Calculated properties

## Rb3CuSe2 [R-3c, no. 167]
r²SCAN+rVV10 results
net magnetic moment: 0.00 μB per formula unit

## Y3AlPo6 [Cmc21, no. 36]
HSEsol results
M_tot per f.u.: 0.00 Bohr magnetons

## CaBeB [P-6m2, no. 187]
r²SCAN+rVV10 results
magnetic moment: 0.00 μB per formula unit

## Hf2GeO6 [I41/a, no. 88]
r2SCAN results
net magnetic moment: 0.00 μB per formula unit

## ThCu2P2 [P-3m1, no. 164]
LDA results
magnetic moment: 0.00 μB/formula unit

## KCu2NbS4 [Ama2, no. 40]
r2SCAN results
total magnetic moment: 0.00 μB/formula unit

## Ti2OsPd [P4/mmm, no. 123]
PBE results
magnetic moment: 0.00 μB per formula unit

## BiSc3O6 [Pcca, no. 54]
r²SCAN+rVV10 results
magnetic moment: 0.00 μB per formula unit